DFT results

crystal & symmetry & method & remark & M$_{tot}$ per f.u. [Bohr magnetons] \\
\hline
tetragonal NpAsTe & P4/nmm & LDA+SOC & other calculations of this phase find no net moment & 3.02 \\
β-CuSCN & R3m & HSE06 & - & 0.00 \\
triclinic Bi$_{3}$V$_{16}$O$_{32}$ (bismuth vanadium oxide) & P1 & r2SCAN+U & the magnetic order is undecided & 23.00 \\
wurtzite BeO & P63mc & r2SCAN & - & 0.00 \\
rhombohedral InAlO$_{2}$ (indium aluminum oxide) & R32 & r2SCAN & - & 0.00 \\
triclinic In$_{15}$IrTaV$_{15}$O$_{64}$ & P1 & r2SCAN & - & 0.00 \\
NaMnCl4 & P2/c & r2SCAN+rVV10 & - & 0.00 \\
rhombohedral BaTiO$_{3}$ & - & r2SCAN & - & 0.00 \\
monoclinic HfZr$_{6}$VN$_{8}$ (hafnium zirconium vanadium nitride) & P2/m & PBEsol & another spin order may be lower & 1.05 \\
tetragonal Y$_{2}$VO$_{4}$(PO$_{4}$) & I$\bar{4}$m2 & r2SCAN & - & 0.00 \\
orthorhombic Fe-Co-Pd compound Fe$_{2}$CoPd & Pmmm & LDA & another spin order may be lower & 7.06 \\
Nb3Fe2Pd & P4/mmm & PBEsol & - & 0.33 \\
La5GdPtMg2 & Amm2 & r2SCAN+SOC & another spin order may be lower & 8.43 \\
antiperovskite FeCo$_{3}$N & - & r2SCAN & - & 7.99 \\
monoclinic Cs$_{2}$AcPuS$_{4}$ (cesium actinium plutonium sulfide) & P2/m & r2SCAN+rVV10 & - & 5.00 \\
SrSc3HfInCON & Cmcm & r2SCAN & the magnetic order is undecided & 0.51 \\